Simulation summary

BaTh2N3 (C2/m, #12) by r²SCAN => total magnetic moment per formula unit 0.00 μB
cadmium telluride (P6_422, #181) by r2SCAN+rVV10 => total magnetic moment per formula unit 0.00 μB
FeCoNiZnN (Pmmm, #47) by optB86b-vdW (remark: another spin order may be lower) => total magnetic moment per formula unit 3.09 μB
hawleyite (cadmium sulphide) by HSE => total magnetic moment per formula unit 0.00 μB
YCu4Al (F-43m) by r²SCAN => total magnetic moment per formula unit 0.00 μB
NiVSe2 (P2/c, #13) by r²SCAN => total magnetic moment per formula unit 0.00 μB
Al2VBO6 (Pnma) by r2SCAN+U => total magnetic moment per formula unit 0.00 μB
MnFePt2 (Pmmm) by revPBE => total magnetic moment per formula unit 0.00 μB
potassium metathioborate (R-3c, #167) by r2SCAN+rVV10 => total magnetic moment per formula unit 0.00 μB
ErMo2Al3Si (Fmm2, #42) by r²SCAN (remark: 4f moments left out) => total magnetic moment per formula unit 0.00 μB
BiCu4AsI4 (R3m, #160) by HSE06+D3 => total magnetic moment per formula unit 0.00 μB
CaTiCd4Sb4 (P2/m, #10) by r²SCAN (remark: another spin order may be lower) => total magnetic moment per formula unit 1.94 μB
TlNiZrF7 (Cmcm, #63) by PBE+U (remark: another spin order may be lower) => total magnetic moment per formula unit 2.0 μB
Zr2(CN2)N2 (P2_1/c, #14) by r²SCAN => total magnetic moment per formula unit 0.00 μB
Zr3Te (I-4) by GGA-PBEsol => total magnetic moment per formula unit 0.00 μB
Li2ScPaS4 (P2/m) by r²SCAN => total magnetic moment per formula unit 0.00 μB
CuPdSe2 (C2/m) by r²SCAN => total magnetic moment per formula unit 0.00 μB
Ag2Ta2O7 (Fd-3m, #227) by r²SCAN (remark: the magnetic order is undecided) => total magnetic moment per formula unit 1.99 μB
Y2Fe12Co5 (R-3m, #166) by r²SCAN => total magnetic moment per formula unit 39.59 μB
Zr3Ta3Si2B2 (Pm, #6) by GGA-PBE => total magnetic moment per formula unit 0.00 μB
Mn3Ga (Fm-3m, #225) by DFT-LDA => total magnetic moment per formula unit 0.11 μB
Co3Rh2Pt (Cmcm, #63) by r²SCAN => total magnetic moment per formula unit 7.97 μB
CuTa2S4 (P3m1, #156) by r2SCAN+rVV10 => total magnetic moment per formula unit 0.00 μB
Fe3MnPtNi (P4mm, #99) by LDA (VWN) (remark: doubtful; another spin order may be lower) => total magnetic moment per formula unit 5.92 μB